crystal; space group; case; method; remark; result
Zr3CoNi; C2/m; -; r2SCAN meta-GGA; -; "zirconium 4d density of states at the Fermi energy per eV per zirconium atom 0.84; cobalt 3d density of states at the Fermi energy per eV per cobalt atom 0.51; nickel 3d density of states at the Fermi energy per eV per nickel atom 0.38"
MnPd4Sb; C2/m; -; r2SCAN meta-GGA; -; calculated energy band gap 0.00 eV
lutetium titanium oxide (Lu₂Ti₄O₁₁); C2/c; Ti vacancy (V_{Ti}), 8f (0.03, 0.48, 0.4), growth conditions giving the lowest defect formation energy; r2SCAN with HSE06 band edges; -; "E_form at the VBM (q = +2) 3.52 eV; E_form at the VBM (q = +1) 4.72 eV; E_form at the VBM (q = 0) 5.94 eV; E_form at the VBM (q = -1) 7.57 eV; E_form at the VBM (q = -2) 9.57 eV; E_form at the VBM (q = -3) 11.94 eV"
lanthanum scandium aluminum oxide (La₂ScAlO); P4/mmm; -; r2SCAN meta-GGA; -; "absolute value of the nuclear quadrupole coupling constant of scandium 38.1 MHz; maximum scandium nuclear quadrupole resonance (NQR) frequency 8.17 MHz; main component Vzz of the EFG tensor at Al -0.76 ×10²¹ V/m²; ηQ(Al) 0.00; absolute value of the nuclear quadrupole coupling constant of aluminum 2.69 MHz; maximum aluminum nuclear quadrupole resonance (NQR) frequency 0.807 MHz"
Mg2PN3; Cmc21; -; r2SCAN meta-GGA; -; "D_calc 3.12 g/cm3; energy relative to competing phases -244 meV per atom; atomisation energy per atom 4.65 eV/atom"
CuCoF5; C2/c; -; r2SCAN+U; -; "convex hull distance ΔE_hull 16 meV per atom; D_calc 4.12 g/cm3"
yttrium manganese sulfide (Y₂MnS₄); Cmc2₁; (130) face, S-terminated, with Y and S beneath, from the bulk band edges; HSE06 hybrid DFT; -; surface ionisation energy 5.44 eV
YTa2Co9; R-3m; -; r2SCAN meta-GGA; -; "main component Vzz of the EFG tensor at Y 4.61 ×10²¹ V/m²; ηQ(Y) 0.00; main component Vzz of the EFG tensor at Ta 16.5 ×10²¹ V/m²; ηQ(Ta) 0.00; absolute value of the nuclear quadrupole coupling constant of tantalum 1263 MHz; maximum tantalum nuclear quadrupole resonance (NQR) frequency 271 MHz"
hafnium cobalt zinc germanide (Hf₂CoZnGe₂); P3m1; -; r2SCAN meta-GGA; doubtful; "300 K lattice-scattering resistivity in the basal plane 152.2 μΩ cm; phonon contribution to the c-axis resistivity at 300 K 281.9 μΩ cm; λ 1.061; average distance an electron travels between collisions at 300 K 1.163 nm"
calcium iridium gallium silicide (Ca₂Ir₂GaSi); P4mm; neutral Si-on-Ga antisite defect (Si_{Ga}), 24-atom simulation cell; r2SCAN meta-GGA; -; near-Fermi-level density of states (DOS, window half-width ≈ 0.4 eV) 0.398 states/eV per atom
C₁₆H₁₂N₄O₂S; P1̄; -; HSE06 hybrid DFT; -; calculated energy band gap 1.25 eV
LaCo₄Ru intermetallic; Cmmm; -; r2SCAN meta-GGA; -; total magnetic moment per atom 1.33 Bohr magnetons per atom
Na₄BeAlSi₄O₁₂Cl; I4̄; absolute temperature 300 K; r2SCAN meta-GGA; -; "intragrain lattice thermal conductivity along a for a grain size of 100 nm 2.4 W/m-K; lattice thermal conductivity along the b axis within a single 100 nm grain 2.4 W/m-K; intragrain lattice thermal conductivity along c for a grain size of 100 nm 2.2 W/m-K"
Cd₅STe₄; R3m; +1.6% uniaxial deformation along [11̄00]; r2SCAN meta-GGA; -; calculated energy band gap 0.69 eV
CuSb; Cmcm; -; r2SCAN meta-GGA; -; "imaginary part of the interband dielectric function at 0.5 eV 80; imaginary part of the interband dielectric function at 0.75 eV 34; imaginary part of the interband dielectric function at 1 eV 15; imaginary part of the interband dielectric function at 1.25 eV 14; imaginary part of the interband dielectric function at 1.5 eV 13; imaginary part of the interband dielectric function at 2 eV 10"
HfZrO₄ (HZO); Pc; complex of a substitutional Ga impurity at the Hf site and a substitutional Mg impurity at the Hf site (Ga_{Hf}–Mg_{Hf}), alloy with ordered site occupancy; HSE06 hybrid DFT; "the host may rearrange around Ga_Hf–Mg_Hf(0); the host may rearrange around Mg_Hf(0)"; pair binding energy for Ga_{Hf}⁰ + Mg_{Hf}⁰ → (Ga_{Hf}–Mg_{Hf})⁰ (energy released on pairing) 1.07 eV
NbRu intermetallic; P4/mmm; -; r2SCAN meta-GGA; -; "D_calc 10.19 g/cm3; energy relative to competing phases 94 meV per atom; atomisation energy per atom 6.58 eV/atom; total density of states (TDOS) at EF 1.14 per eV per atom"
ZrNb₃Ir₆ intermetallic; P2₁/m; -; r2SCAN meta-GGA; -; "main component Vzz of the EFG tensor at Zr -2.49 ×10²¹ V/m²; ηQ(Zr) 0.52; absolute value of the nuclear quadrupole coupling constant of zirconium 10.6 MHz; maximum zirconium nuclear quadrupole resonance (NQR) frequency 3.04 MHz"
Fe7Pt6; R-3m; double counting: fixed, kelvin: 600; r2SCAN+DMFT at 600 K with a fixed double counting, paramagnetic; -; energy gap from paramagnetic DMFT 0.0 eV
C₃H₅NO₃; P2₁/c; -; r2SCAN+rVV10; -; "pressure derivative of the band gap -103 meV/GPa; calculated V(dE_g/dV) 1.77 eV; calculated derivative of the smallest direct gap with respect to ln V 1.78 eV; B 17.2 GPa"
Co₈Cu intermetallic; I4/mmm; -; r2SCAN meta-GGA; -; "D_calc 9.06 g/cm3; atomisation energy per atom 4.58 eV/atom; total density of states (TDOS) at EF 0.62 per eV per atom"
Ba(AsF6)2; P1; Si on As's site, site 1a at 0.9 0.67 0.74, in the growth that favours it most; r2SCAN+rVV10 with HSE06 band edges; further charges may be stable; "E_form at the VBM (q = 0) 0.35 eV; E_form at the VBM (q = -1) 4.73 eV"
Nb(O₂)F₅; Imm2; -; r2SCAN+rVV10; -; "convex hull distance ΔE_hull 67 meV per atom; atomisation energy per atom 4.58 eV/atom; D_calc 3.03 g/cm3"
Cs₄SnGeS₆; Cm; -; r2SCAN+rVV10; -; "average Bader charge of Cs 0.82 e; average Bader charge of Sn 1.55 e; average Bader charge of Ge 1.40 e; average Bader charge of S -1.04 e"